1. MgSiAsP (space group Cc): r2SCAN meta-GGA peak center of the strongest Raman line 307 cm⁻¹, area percentage of the strongest Raman peak 17, scattering efficiency of the strongest Raman line 320 ×10⁻⁹ per cm per sr, spectrally integrated Raman efficiency (all bands) 1800 ×10⁻⁹ per cm per sr, average ion-clamped dielectric constant 8.22
2. BaCaMgAs2 (space group Cmc2_1): r2SCAN+rVV10 and r2SCAN peak center of the strongest Raman line 114 cm⁻¹, area percentage of the strongest Raman peak 15, scattering efficiency of the strongest Raman line 470 ×10⁻⁹ per cm per sr, spectrally integrated Raman efficiency (all bands) 3200 ×10⁻⁹ per cm per sr, average ion-clamped dielectric constant 8.09
3. Na3AsS3 (space group P213): r2SCAN meta-GGA peak center of the strongest Raman line 364 cm⁻¹, area percentage of the strongest Raman peak 44, scattering efficiency of the strongest Raman line 1200 ×10⁻⁹ per cm per sr, spectrally integrated Raman efficiency (all bands) 2700 ×10⁻⁹ per cm per sr, average ion-clamped dielectric constant 4.15
4. B2AsP (space group P-4m2): r2SCAN meta-GGA peak center of the strongest Raman line 761 cm⁻¹, area percentage of the strongest Raman peak 52, scattering efficiency of the strongest Raman line 2300 ×10⁻⁹ per cm per sr, spectrally integrated Raman efficiency (all bands) 4300 ×10⁻⁹ per cm per sr, average ion-clamped dielectric constant 9.08
5. stibiocolumbite (NbSbO4): r2SCAN meta-GGA peak center of the strongest Raman line 592 cm⁻¹, area percentage of the strongest Raman peak 21, scattering efficiency of the strongest Raman line 1500 ×10⁻⁹ per cm per sr, spectrally integrated Raman efficiency (all bands) 7300 ×10⁻⁹ per cm per sr, average ion-clamped dielectric constant 5.63
6. Co3Ga (space group Fm-3m): r2SCAN meta-GGA peak center of the strongest Raman line 225 cm⁻¹
7. TlNbOBr4 (space group C2): r2SCAN+rVV10 and r2SCAN peak center of the strongest Raman line 694 cm⁻¹, area percentage of the strongest Raman peak 23, scattering efficiency of the strongest Raman line 2100 ×10⁻⁹ per cm per sr, spectrally integrated Raman efficiency (all bands) 9100 ×10⁻⁹ per cm per sr, average ion-clamped dielectric constant 5.22
8. InSbSe (space group Pm): r2SCAN+rVV10 and r2SCAN peak center of the strongest Raman line 129 cm⁻¹, area percentage of the strongest Raman peak 89, scattering efficiency of the strongest Raman line 17000 ×10⁻⁹ per cm per sr, spectrally integrated Raman efficiency (all bands) 19000 ×10⁻⁹ per cm per sr, average ion-clamped dielectric constant 7.80